{"compound": "Y2UO6", "space_group": "Immm", "method": "r2SCAN", "EFG Vzz (Y) [×10²¹ V/m²]": 1.28, "Y quadrupolar asymmetry parameter ηQ": 0.09, "EFG Vzz (U) [×10²¹ V/m²]": -9.70, "U quadrupolar asymmetry parameter ηQ": 0.79}
{"compound": "CaGaIn2Sn", "space_group": "Cmcm, orthorhombic", "method": "r2SCAN", "partial DOS of Ca 3d states at EF per eV and Ca atom": 0.32, "partial DOS of In 5s states at EF per eV and In atom": 0.064, "partial DOS of In 5p states at EF per eV and In atom": 0.34, "partial DOS of Ga 4s states at EF per eV and Ga atom": 0.13, "partial DOS of Ga 4p states at EF per eV and Ga atom": 0.25, "partial DOS of Sn 5s states at EF per eV and Sn atom": 0.059}
{"compound": "LaBi2O4Se", "space_group": "P4/mmm", "method": "r2SCAN", "density of states at the Fermi level [per eV per atom]": 0.18}
{"compound": "BrClLiNa", "space_group": "Pmm2, orthorhombic", "method": "DD-r2SCANH", "calculated E_gap [eV]": 7.74}
{"compound": "BiGaO3", "space_group": "Pcca, orthorhombic", "system": "(010)-plane biaxial strain: +1.5%", "method": "r2SCAN", "E_strained − E_unstrained [meV per atom]": 2.344, "average in-plane stress (tensile positive) [GPa]": 1.759}
{"compound": "AlF6MgRb", "space_group": "Imma, orthorhombic", "method": "an optimally tuned hybrid (PBE-based)", "tuned percentage of short-range HF exchange [%]": 48.1, "WF spread Ω for the orbital used to tune the hybrid [Å²]": 0.69}
{"compound": "Ir2Si(010) (Pnma)/sodium magnesium fluoride (001) (Pnma) stack", "method": "r2SCAN+rVV10", "shortest interatomic distance across the interface [Å]": 1.83, "dipole-induced potential shift at the interface [eV]": 0.97}
{"compound": "BBa3BiO3", "space_group": "P63/mmc, hexagonal", "method": "perturbation theory (r2SCAN)", "electronic contribution to the dielectric constant as entered in AMSET": 5.3}
{"compound": "Cu2SnGeO6", "space_group": "Pmm2", "method": "rVV10", "remark": "not the ground state", "frequency of the lowest Γ-point optical mode (negative values denote imaginary frequencies) [cm⁻¹]": 19.72}
{"compound": "AlGaSSe", "space_group": "P-3m1, trigonal", "system": "ultrathin sheet, 2-layer stack", "method": "MACE-MPA-0+D3(BJ) (machine-learned potential)", "energy of cleavage [J/m^2]": 0.37}
{"compound": "Sc3AuAl2", "space_group": "P4/mmm", "method": "r2SCAN", "interband ε2 at 0.5 eV": 33, "interband ε2 at 0.75 eV": 36, "interband ε2 at 1 eV": 36, "interband ε2 at 1.25 eV": 29, "interband ε2 at 1.5 eV": 28, "interband ε2 at 2 eV": 21}
{"compound": "CoH8Mg2Na", "space_group": "P-3m1, trigonal", "method": "r2SCAN", "mean Bader basin volume V_Bader of Na [Å³]": 11.0, "mean Bader basin volume V_Bader of Mg [Å³]": 5.7, "mean Bader basin volume V_Bader of Co [Å³]": 11.4, "mean Bader basin volume V_Bader of H [Å³]": 10.7}
{"compound": "AgCu3InMg", "space_group": "R3m, rhombohedral", "method": "HSE06", "frequency of the lowest Γ-point optical mode (negative values denote imaginary frequencies) [cm⁻¹]": 47.59}
{"compound": "KAgCeBr6", "space_group": "P-31c", "method": "r2SCAN+rVV10", "EFG Vzz (K) [×10²¹ V/m²]": -0.171, "K quadrupolar asymmetry parameter ηQ": 0.00, "modulus of the potassium nuclear quadrupole coupling e²Qq/h [MHz]": 0.249, "max. NQR freq. (K) [MHz]": 0.124, "EFG Vzz (Ag) [×10²¹ V/m²]": 0.49, "Ag quadrupolar asymmetry parameter ηQ": 0.00}
{"compound": "Ba5Ca4Mg2", "space_group": "Pbam, orthorhombic", "method": "r2SCAN", "convex hull distance ΔE_hull [meV per atom]": 38, "E_coh [eV atom⁻¹]": 1.99, "crystal density [g/cm3]": 2.70}
{"compound": "As2MnSc3Zr3", "space_group": "P-62m, hexagonal", "method": "r2SCAN", "partial DOS of Sc 3d states at EF per eV and Sc atom": 0.49, "partial DOS of Zr 4d states at EF per eV and Zr atom": 1.02, "partial DOS of Mn 3d states at EF per eV and Mn atom": 0.38, "partial DOS of As 4s states at EF per eV and As atom": 0.004, "partial DOS of As 4p states at EF per eV and As atom": 0.060}
{"compound": "Ba3Bi2Ca2O2", "space_group": "P-4m2, tetragonal", "method": "r2SCAN", "crystal density [g/cm3]": 5.676, "mean distance to the closest neighbouring atom [Å]": 2.802, "a [Å]": 5.174, "c-axis length [Å]": 10.29, "⟨d⟩ from the Ba site to its 2 NNs [Å]": 2.599}
{"compound": "chalcopyrite ZnSiAs2", "space_group": "I-42d", "system": "-1.2% biaxial strain in the (110) plane", "method": "PET-OMat-S+D3(BJ) (machine-learned potential)", "E_strained − E_unstrained [meV per atom]": 2.988, "average in-plane stress (tensile positive) [GPa]": -1.894}
{"compound": "Ba2CdO6Te", "space_group": "R-3, rhombohedral", "method": "r2SCAN", "V/N [Å3/atom]": 14.7}
{"compound": "monolayer Sb2Te2Se stacked on monolayer bismuth triiodide", "method": "r2SCAN+rVV10 with HSE06 band edges", "remark": "this method failed a lab check: barrier for holes", "valence-band edge of the bottom layer above that of the top layer [eV]": -1.596}
{"compound": "AlHfPd", "space_group": "P-62m, hexagonal", "method": "r2SCAN", "shear modulus μ [GPa]": 69.9, "Young's modulus E [GPa]": 182, "ν": 0.30, "crystal density [g/cm3]": 9.97, "bulk modulus (K) [GPa]": 154, "universal anisotropy": 0.83}
{"compound": "defect chalcopyrite mercury gallium telluride", "system": "free carriers (electrons)", "method": "HSE06+SOC", "thermopower at 900 K for a doping level of 1e+18 cm⁻³ [uV/K]": -560, "thermopower at 900 K for a doping level of 1e+19 cm⁻³ [uV/K]": -364, "thermopower at 900 K for a doping level of 1e+20 cm⁻³ [uV/K]": -187, "thermopower at 900 K for a doping level of 1e+21 cm⁻³ [uV/K]": -72}
{"compound": "CuGaLaPd", "space_group": "R3m, rhombohedral", "method": "PBEsol", "direction-averaged resistivity scaling figure of merit (ρ0λ) [10⁻¹⁶ Ω m²]": 12.34, "ρλ perpendicular to the c-axis [10⁻¹⁶ Ω m²]": 9.474, "ρ × λ parallel to the c axis [10⁻¹⁶ Ω m²]": 31.21, "isotropic Poisson ratio (VRH)": 0.349, "speed of sound (longitudinal, polycrystalline) [km/s]": 3.872, "shear sound speed (polycrystalline) [km/s]": 1.865}
{"compound": "Mo11O48PdTa12", "space_group": "Fmmm, orthorhombic", "method": "r2SCAN+U", "heat of formation [eV atom⁻¹]": -2.64}
{"compound": "LaYAs2", "space_group": "R-3m", "method": "r2SCAN+rVV10", "real part of the dielectric function at 633 nm": 8.1, "Im(ε) at 633 nm": 9.4}
{"compound": "C7H6FNO4", "space_group": "C2/c, monoclinic", "method": "r2SCAN+SOC", "valence-band spin-splitting energy [meV]": 0.00, "valence-band linear Rashba/Dresselhaus spin-splitting coefficient [eV Å]": 0.00, "conduction-band spin splitting [meV]": 0.00, "spin-splitting coefficient αCB [eV Å]": 0.00}
{"compound": "PtRhV2", "space_group": "P4/mmm, tetragonal", "method": "r2SCAN", "real part of the dielectric function at 633 nm": -0.81, "Im(ε) at 633 nm": 44}
{"compound": "AlLiP2S6", "space_group": "C2/c, monoclinic", "system": "ultrathin sheet, 2-layer stack", "method": "r2SCAN+D3(BJ)", "energy of cleavage [J/m^2]": 0.28}
{"compound": "AgCaSb", "space_group": "Pnma, orthorhombic", "method": "r2SCAN", "energy offset between the first and second valence bands [eV]": 0.26}
{"compound": "CGe3", "space_group": "R-3m, rhombohedral", "system": "(0001)-plane biaxial strain: +0.8%", "method": "HSE06", "calculated E_gap [eV]": 0.00}
{"compound": "Co3O14P4Sr", "space_group": "P21/c, monoclinic", "system": "temperature: 300 K", "method": "r2SCAN+U", "cutoff frequency for 50% of the phonon heat transport [cm⁻¹]": 60, "cutoff frequency for 90% of the phonon heat transport [cm⁻¹]": 164}
{"compound": "As6Mn4S3", "space_group": "R3m, rhombohedral", "method": "r2SCAN", "number of 3d electrons per manganese atom in filled states": 5.5, "barycentre of the filled part of the Mn 3d band referenced to the Fermi energy [eV]": -3.13, "number of 4s electrons per arsenic atom in filled states": 1.8, "barycentre of the filled part of the As 4s band referenced to the Fermi energy [eV]": -10.87, "number of 4p electrons per arsenic atom in filled states": 3.4, "barycentre of the filled part of the As 4p band referenced to the Fermi energy [eV]": -3.25}